Simulation summary

## Au2BaP4 (space group Fddd), silicon substituting for phosphorus
r²SCAN with HSE06 band edges results
trap level Et − Ev (0/-): 0.27 eV
trap depth Ec − Et (0/-): 0.41 eV

## NbTaSc2Se8 (space group C2)
hybrid DFT (HSE06) results
remark: doubtful
calculated min. direct gap: 0.674 eV

## NiMoB2, thin film exposing the (001) face, about 13 Å thick (on the ordered crystal's own axes), with Pt for the outermost Ni
rev-vdW-DF2 results
DOS near EF (about ±0.2 eV): 0.390 states/eV per atom

## AuRbCsSb (space group P21/m)
DFT (PBEsol) results
lowest zone-centre optic mode frequency (negative when imaginary): 29.04 1/cm